SevenNet-0 (machine-learned potential) gives SrLa2SnO6 [P21/c] a cell volume V of 321.2 Å³ and a number of atoms in the cell of 20.